DFT results

Q: What does dielectric-dependent PBE0 give for GaN covered by Si<sub>0.6</sub>Al<sub>0.4</sub>O<sub>1.1</sub>N<sub>0.47</sub> (remark: a learned potential made the glass)?
A: The calculated dielectric film band gap (E<sub>g</sub>) is 6.282 eV.